Computed values

Task: estimate the DFT-r2SCAN result for recoil-free γ-ray resonance absorption by ruthenium-99 in trigonal TlGeRuO6 [P312, trigonal].
Answer: isomer shift against Ru metal (Ru) 0.08 mm/s, quadrupole coupling (Ru) 0.18 mm/s, field gradient Vzz (Ru) 2.39 ×10²¹ V/m² and field gradient's asymmetry (Ru) 0.19

Task: estimate the DFT-r2SCAN result for recoil-free γ-ray resonance absorption by ruthenium-99 in tetragonal NbVCrRu [P4mm, tetragonal].
Answer: isomer shift against Ru metal (Ru) 0.08 mm/s, quadrupole coupling (Ru) -0.09 mm/s, field gradient Vzz (Ru) -1.20 ×10²¹ V/m² and field gradient's asymmetry (Ru) 0.00

Task: estimate the DFT-r2SCAN result for recoil-free γ-ray resonance absorption by ruthenium-99 in orthorhombic Ta3Ru2Pt [Pmma, orthorhombic].
Answer: isomer shift against Ru metal (Ru) 0.00 mm/s, quadrupole coupling (Ru) 0.23 mm/s, field gradient Vzz (Ru) 2.91 ×10²¹ V/m² and field gradient's asymmetry (Ru) 0.62

Q: What does DFT-r2SCAN give for recoil-free γ-ray resonance absorption by ruthenium-99 in orthorhombic Zr3Co2Ru [Cmmm, orthorhombic]?
A: The isomer shift against Ru metal (Ru) is 0.11 mm/s, the quadrupole coupling (Ru) is -0.10 mm/s, the field gradient Vzz (Ru) is -1.35 ×10²¹ V/m² and the field gradient's asymmetry (Ru) is 0.83.

Q: What does DFT-r2SCAN give for the 99Ru Mössbauer spectrum of Mg8RuAg2 [Immm]?
A: The isomer shift against Ru metal (Ru) is -0.48 mm/s, the quadrupole coupling (Ru) is -0.30 mm/s, the field gradient Vzz (Ru) is -3.85 ×10²¹ V/m² and the field gradient's asymmetry (Ru) is 0.91.

Task: estimate the DFT-r2SCAN result for recoil-free γ-ray resonance absorption by ruthenium-99 in tetragonal MgRuTaO6 [P4_2nm, tetragonal].
Answer: isomer shift against Ru metal (Ru) 0.05 mm/s, quadrupole coupling (Ru) -0.05 mm/s, field gradient Vzz (Ru) -0.70 ×10²¹ V/m² and field gradient's asymmetry (Ru) 0.31

Q: What does DFT-r2SCAN give for the 99Ru Mössbauer spectrum of LiSr6Ru2O12 [C2/m]?
A: The isomer shift against Ru metal (Ru) is 0.17 mm/s, the quadrupole coupling (Ru) is -0.07 mm/s, the field gradient Vzz (Ru) is -0.95 ×10²¹ V/m² and the field gradient's asymmetry (Ru) is 0.09.

Q: What does DFT-r2SCAN give for recoil-free γ-ray resonance absorption by ruthenium-99 in cubic La12Ru6Bi [Im-3, cubic]?
A: The isomer shift against Ru metal (Ru) is 0.07 mm/s, the quadrupole coupling (Ru) is 0.47 mm/s, the field gradient Vzz (Ru) is 6.03 ×10²¹ V/m² and the field gradient's asymmetry (Ru) is 0.98.

Q: What does DFT-r2SCAN give for recoil-free γ-ray resonance absorption by ruthenium-99 in monoclinic Ca2MgRuO6 [P2_1/c, monoclinic]?
A: The isomer shift against Ru metal (Ru) is 0.32 mm/s, the quadrupole coupling (Ru) is -0.34 mm/s, the field gradient Vzz (Ru) is -4.36 ×10²¹ V/m² and the field gradient's asymmetry (Ru) is 0.59.

Task: estimate the DFT-r2SCAN result for the 99Ru Mössbauer spectrum of La3RuAg [P-1].
Answer: isomer shift against Ru metal (Ru) 0.24 mm/s, quadrupole coupling (Ru) -0.96 mm/s, field gradient Vzz (Ru) -12.4 ×10²¹ V/m² and field gradient's asymmetry (Ru) 0.93

Task: estimate the DFT-r2SCAN result for the 99Ru Mössbauer spectrum of BaAlRuO6 [P312].
Answer: isomer shift against Ru metal (Ru) 0.55 mm/s, quadrupole coupling (Ru) -1.62 mm/s, field gradient Vzz (Ru) -20.9 ×10²¹ V/m² and field gradient's asymmetry (Ru) 0.03

Q: What does DFT-r2SCAN give for recoil-free γ-ray resonance absorption by ruthenium-99 in tetragonal ScMg2Ru [P4mm, tetragonal]?
A: The isomer shift against Ru metal (Ru) is -0.24 mm/s, the quadrupole coupling (Ru) is 0.62 mm/s, the field gradient Vzz (Ru) is 7.97 ×10²¹ V/m² and the field gradient's asymmetry (Ru) is 0.00.

Q: What does DFT-r2SCAN give for recoil-free γ-ray resonance absorption by ruthenium-99 in tetragonal Sc2Ru [I4/mmm, tetragonal]?
A: The isomer shift against Ru metal (Ru) is 0.00 mm/s, the quadrupole coupling (Ru) is 0.38 mm/s, the field gradient Vzz (Ru) is 4.96 ×10²¹ V/m² and the field gradient's asymmetry (Ru) is 0.00.

Q: What does DFT-r2SCAN give for recoil-free γ-ray resonance absorption by ruthenium-99 in cubic NbRuAs [F-43m, cubic]?
A: The isomer shift against Ru metal (Ru) is -0.22 mm/s and the quadrupole coupling (Ru) is 0.00 mm/s.

Task: estimate the DFT-r2SCAN result for recoil-free γ-ray resonance absorption by ruthenium-99 in tetragonal RuPd3In4 [P4/mmm, tetragonal].
Answer: isomer shift against Ru metal (Ru) -0.80 mm/s, quadrupole coupling (Ru) 0.16 mm/s, field gradient Vzz (Ru) 2.08 ×10²¹ V/m² and field gradient's asymmetry (Ru) 0.00

Q: What does DFT-r2SCAN give for the 99Ru Mössbauer spectrum of Zr6RuN4 [Cmcm]?
A: The isomer shift against Ru metal (Ru) is 0.20 mm/s, the quadrupole coupling (Ru) is -0.85 mm/s, the field gradient Vzz (Ru) is -11.0 ×10²¹ V/m² and the field gradient's asymmetry (Ru) is 0.70.